Simulation summary

[r²SCAN+D4] TiMoTe in P4/nmm: theoretical band gap = 0.0 eV
[PBE+D3(BJ)] PtSTe in P63mc, sheet, 2 layers: energy of cleavage = 1.1 J m⁻²